When InAlBP3 (space group Cm, #8) is calculated with PET-MAD-S 1.6 (machine-learned potential), the volume of the unit cell is 223.6 Å³ and the number of formula units Z is 2.

We ran r2SCAN+rVV10 on LiScUSe4 (space group Imma, #74) and found that its volume of the conventional unit cell is 736.4 Å³, its number of formula units Z is 4 and its volume per atom is 26.30 Å³.